Crystal  Space group  System  Theory  Remark  Result  measured
Ba2AlTe4  P21/m  -  DFT-PBEsol  -  DOS within ~0.4 eV of E<sub>F</sub> 0.082 states/eV per atom; G<sub>Hill</sub> 14.56 GPa; VRH Young's modulus 37.30 GPa; Hill-averaged Poisson ratio 0.281; longitudinal sound speed in the polycrystalline material 2.957 km s⁻¹; speed of sound (shear waves, polycrystal) 1.632 km s⁻¹  -
tetragonal Ca<sub>8</sub>SnGeP<sub>2</sub>  I4/mmm  -  WC  -  DOS within ~0.4 eV of E<sub>F</sub> 0.402 states/eV per atom  -
rhombohedral Ga<sub>13</sub>C<sub>2</sub>  R-3m  -  BEEF-vdW  -  DOS within ~0.4 eV of E<sub>F</sub> 0.307 states/eV per atom  -
trigonal Cu<sub>2</sub>Al<sub>3</sub>  P-3m1  Al-site Bi (11-fold site), 1 of 18 replaced  r²SCAN+SOC  -  DOS within ~0.4 eV of E<sub>F</sub> 0.258 states/eV per atom  -
Au5Ag  Cmmm  Cu substituting for Ag, 1 in 6  hybrid DFT (HSE06)  doubtful  DOS within ~0.4 eV of E<sub>F</sub> 0.221 states/eV per atom  -
rhombohedral Pd<sub>3</sub>Ag  R-3m  -  r²SCAN+SOC  -  DOS within ~0.4 eV of E<sub>F</sub> 0.907 states/eV per atom  -
cubic Rh<sub>3</sub>Bi<sub>2</sub>S<sub>2</sub>  I2<sub>1</sub>3  neutral H interstitial, calculated in a cell of 28 atoms  BEEF-vdW  doubtful: the cells may differ in a second way, such as a distortion that only some of them made, so their differences needn't come from the stated change  DOS within ~0.4 eV of E<sub>F</sub> 0.453 states/eV per atom  -
trigonal NaLiAuF<sub>6</sub>  P-31c  -  PBEsol+U  doubtful: the average over energy may be far from the value at the Fermi level itself, and can even change the other way  DOS within ~0.4 eV of E<sub>F</sub> 0.611 states/eV per atom  -
tetragonal Nb<sub>2</sub>PtSi<sub>2</sub>  P4/mbm  Pt-site Au, 1 of 6 replaced  DFT-PBEsol  -  DOS within ~0.4 eV of E<sub>F</sub> 0.556 states/eV per atom  -
triclinic Ta<sub>10</sub>Nb<sub>3</sub>  P-1  under 12 GPa pressure  DFT (LDA)  -  DOS within ~0.4 eV of E<sub>F</sub> 1.285 states/eV per atom  -
orthorhombic Bi<sub>2</sub>SbS<sub>4</sub>  Imma  uniaxial strain ∥ [100]: -1%  DFT (LDA)  -  DOS within ~0.4 eV of E<sub>F</sub> 0.329 states/eV per atom  -
Mn3Si  Fm-3m  Ge substituting for Si, 1 in 8  r²SCAN+rVV10  doubtful: the cells may be in different spin or electronic states, so their differences needn't come from the stated change  DOS within ~0.4 eV of E<sub>F</sub> 0.672 states/eV per atom; spin polarization near E<sub>F</sub> 30.05 %; M<sub>tot</sub> per cell 56.4 Bohr magnetons; largest on-site spin moment 3.128 Bohr magnetons  -
tetragonal Ba<sub>2</sub>SrIn  P4/mmm  In-site Sn, x_Sn = 25%  rev-vdW-DF2  -  DOS within ~0.4 eV of E<sub>F</sub> 1.154 states/eV per atom  -
TaCu6Al5  Cmmm  -  optB86b-vdW  -  DOS within ~0.4 eV of E<sub>F</sub> 0.395 states/eV per atom  -
orthorhombic VW<sub>3</sub>S<sub>4</sub>Se<sub>4</sub>  Imm2  -  r²SCAN+SOC  -  DOS within ~0.4 eV of E<sub>F</sub> 0.277 states/eV per atom  -
trigonal MgCdTe<sub>2</sub>  P-3m1  -  DFT-PBEsol  -  DOS within ~0.4 eV of E<sub>F</sub> 0.167 states/eV per atom; G<sub>Hill</sub> 14.00 GPa; VRH Young's modulus 38.56 GPa; elastic stiffness constant C<sub>11</sub> 71.71 GPa; elastic stiffness constant C<sub>12</sub> 42.50 GPa; elastic stiffness constant C<sub>13</sub> 38.58 GPa  -
hexagonal CuRhGe  P-62m  Ge-site Al (next to 6 Cu and 3 Rh), 1 of 9 replaced  AM05  -  DOS within ~0.4 eV of E<sub>F</sub> 0.348 states/eV per atom  -
tetragonal Ca<sub>2</sub>MgZnBi<sub>4</sub>  I-4m2  neutral O interstitial, calculated in a cell of 32 atoms  r²SCAN+rVV10  -  DOS within ~0.4 eV of E<sub>F</sub> 0.171 states/eV per atom  -
Mn3Co2IrSi6  C2/m  -  DFT-PBEsol  -  DOS within ~0.4 eV of E<sub>F</sub> 0.425 states/eV per atom; G<sub>Hill</sub> 101.3 GPa; VRH Young's modulus 267.4 GPa; Hill-averaged Poisson ratio 0.320; longitudinal sound speed in the polycrystalline material 6.846 km s⁻¹; speed of sound (shear waves, polycrystal) 3.525 km s⁻¹  -
hexagonal NiCo<sub>2</sub>Ge<sub>2</sub>  P-6m2  Ni-site Au, 1 of 6 replaced  DFT (r2SCAN)  not the ground state  DOS within ~0.4 eV of E<sub>F</sub> 0.537 states/eV per atom; spin polarization near E<sub>F</sub> -37.29 %; M<sub>tot</sub> per cell 16.8 Bohr magnetons; largest on-site spin moment 1.792 Bohr magnetons  -
WMoRhAl5 intermetallic  #123  -  r²SCAN+SOC  -  DOS within ~0.4 eV of E<sub>F</sub> 0.590 states/eV per atom  -
Ta3Nb4C7  R-3m  P substituting for C (site 2 of 4), 14.3% P  DFT (r2SCAN)  -  DOS within ~0.4 eV of E<sub>F</sub> 0.353 states/eV per atom  -
δ-Cr  -  -  HSEsol  -  DOS within ~0.4 eV of E<sub>F</sub> 0.394 states/eV per atom  -
AlB2-type VB<sub>2</sub>  P6/mmm  -  hybrid DFT (HSE06)  -  DOS within ~0.4 eV of E<sub>F</sub> 0.289 states/eV per atom  -
tetragonal Ta<sub>4</sub>V<sub>3</sub>Rh  P4/mmm  -  r²SCAN+SOC  -  DOS within ~0.4 eV of E<sub>F</sub> 1.073 states/eV per atom  -
orthorhombic LaRhNiP<sub>2</sub>  Cmme  Ni-site Al, 1 of 6 replaced  DFT (r2SCAN)  -  DOS within ~0.4 eV of E<sub>F</sub> 0.578 states/eV per atom  -
hexagonal Ca<sub>2</sub>HfIr<sub>3</sub>  P6<sub>3</sub>/mmc  -  rMS-RPBEl  -  DOS within ~0.4 eV of E<sub>F</sub> 0.653 states/eV per atom  -
monoclinic Ba<sub>3</sub>PtPd<sub>4</sub>Au<sub>4</sub>  C2/m  superlattice period 1 + 1  DFT-PBEsol  -  DOS within ~0.4 eV of E<sub>F</sub> 0.328 states/eV per atom  -
monoclinic In<sub>8</sub>Bi<sub>2</sub>AsP<sub>3</sub>  Pm  -  r²SCAN+rVV10  -  DOS within ~0.4 eV of E<sub>F</sub> 0.334 states/eV per atom  -
L12 CrPt3  Pm-3m  -  hybrid DFT (HSE06)  -  DOS within ~0.4 eV of E<sub>F</sub> 0.836 states/eV per atom; spin polarization near E<sub>F</sub> 51.10 %; largest on-site spin moment 3.410 Bohr magnetons  ordered moment 2.22 μB (for Cr, 300 K, ordered alloy)
D019 Ti<sub>3</sub>In  -  In-site Pt, 1 of 6 replaced  DFT-PBEsol  -  DOS within ~0.4 eV of E<sub>F</sub> 1.303 states/eV per atom  -
monoclinic VPt<sub>2</sub>Se<sub>4</sub>Te<sub>2</sub>  C2/m  neutral vanadium-on-Te antisite defect, calculated in a cell of 27 atoms  rVV10  -  DOS within ~0.4 eV of E<sub>F</sub> 0.578 states/eV per atom; spin polarization near E<sub>F</sub> 50.67 %; M<sub>tot</sub> per cell 6.684 Bohr magnetons; largest on-site spin moment 1.917 Bohr magnetons  -